Calculated properties

According to DFT-PBEsol, ordered Mo0.5W2.5Co (P-4m2, no. 115) has an alloy formation enthalpy from the Pm-3n parent compounds Mo3Co and W3Co of -2.334 meV/atom, a Voigt-Reuss-Hill Poisson ratio ν_VRH of 0.297, a longitudinal wave velocity of the polycrystalline aggregate of 5.423 km s⁻¹, a vt (polycrystal) of 2.914 km s⁻¹ and a θD from elastic constants of 398.5 K.